Computed values

formula; symmetry; method; G0W0 hole density-of-states effective mass [m_e]
ThZr₃O₈; P-42m; G0W0@r²SCAN, with spin-orbit coupling where it matters, at 300 K; 3.02